| formula | symmetry | functional | remark | result |
|---|---|---|---|---|
| triclinic NbTe2IBr | No. 2 | rev-vdW-DF2 | - | volume of the unit cell (Z = 2) 318.5 Å³ |
| cubic BaTiIrIn | No. 216 | N12 | - | unit-cell volume (Z = 4) 333.7 Å³ |
| orthorhombic HfIr2VO8 | No. 21 | GGA-PBEsol | - | conventional cell volume 291.7 Å³; number of formula units Z 2 |
| orthorhombic Al3PAs2 | No. 44 | GFN1-xTB (tight binding) | - | conventional cell volume 258.0 Å³; number of atoms in the cell 12 |
| cubic In26SbN27 | No. 216 | r²SCANh | - | volume of the conventional unit cell 3357 Å³; number of atoms in the cell 216; volume per atom 15.54 Å³ |
| hexagonal Mg6NiGa2 | No. 189 | MS1 | - | unit cell volume (9 atoms) 169.6 Å³ |
| rhombohedral Li2IrWO6 | No. 148 | GGA-PBE | - | cell volume V (hexagonal axes, Z = 3) 311.0 Å³; volume per atom 10.37 Å³ |
| rhombohedral ScAuF6 | No. 148 | HSE06 hybrid DFT | - | unit cell volume (hexagonal axes) 384.5 Å³; number of formula units Z 3 |
| tetragonal LaYCu2 | No. 123 | GGA-PBEsol | - | unit cell volume 86.03 Å³; number of atoms in the cell 4 |
| rhombohedral CaLa2TiO6 | No. 148 | SevenNet-l3i5 (machine-learned potential) | - | cell volume (hexagonal axes, Z = 3) 418.5 Å³; volume per atom 13.95 Å³ |
| GaTeCl | Pnnm | rev-vdW-DF2 | - | cell volume V 347.2 Å³; number of formula units Z 4; volume per atom 28.93 Å³ |
| monoclinic Tl2Te3 | No. 9 | r²SCAN+rVV10 | - | cell volume 698.0 Å³; number of formula units Z 4 |
| hexagonal MgB2 | - | GGA-PBE | - | unit cell volume 28.79 Å³; number of atoms in the cell 3 |
| GaTiF6 | P-1 | HSE06 hybrid DFT | - | volume of the unit cell (8 atoms) 108.7 Å³; volume per atom 13.59 Å³ |
| orthorhombic InSI | No. 59 | r²SCAN+rVV10 | - | unit cell volume (6 atoms) 184.6 Å³; volume per atom 30.77 Å³ |
| monoclinic Cd2CuGeO4 | No. 8 | SevenNet-0 (machine-learned potential) | - | volume of the conventional unit cell (16 atoms) 228.5 Å³; volume per atom 14.28 Å³ |
| Ga2AlAs3 | P3m1 | GGA-PBEsol | - | conventional cell volume 139.7 Å³; number of formula units Z 1 |
| ScAuAg | P4/mmm | r2SCAN meta-GGA | - | unit-cell volume (6 atoms) 110.6 Å³ |
| trigonal Sr(OH)F | No. 156 | r²SCAN+rVV10 | - | volume of the unit cell (Z = 1) 61.52 Å³ |
| monoclinic BaCu4P2 | No. 10 | PET-OMat-S (machine-learned potential) | - | unit cell volume (7 atoms) 122.9 Å³ |
| rhombohedral GaAl4P5 | No. 160 | GGA-PBE | - | conventional cell volume (hexagonal axes) 625.9 Å³; number of formula units Z 3 |
| CsCl-type AuZn | - | r2SCAN meta-GGA | - | cell volume (2 atoms) 31.49 Å³ |
| orthorhombic HfVNi4Si4 | No. 65 | r2SCAN meta-GGA | doubtful: a missing or small moment may come from starting with too little spin, or none | volume of the conventional unit cell (20 atoms) 256.2 Å³ |
| cubic inverse perovskite Ba3SnN | - | r2SCAN meta-GGA | - | unit cell volume (5 atoms) 169.5 Å³ |